Fe4CoGa2 (space group R-3m, #166) / DFT-r2SCAN / ΔE_hull: 64 meV per atom / E_coh per atom: 4.25 eV atom⁻¹ / density of states at the Fermi energy: 0.61 per eV per atom / Sommerfeld constant without mass enhancement: 10.01 mJ/(mol K²) / mass per unit volume: 8.26 g/cc
CuAu12Zn7 (space group R-3, #148) / DFT-r2SCAN / ΔE_hull: 51 meV per atom / E_coh per atom: 2.90 eV atom⁻¹ / density of states at the Fermi energy: 0.25 per eV per atom / Sommerfeld constant without mass enhancement: 11.8 mJ/(mol K²) / mass per unit volume: 14.32 g/cc / ΔE_f with SOC: -0.142 eV atom⁻¹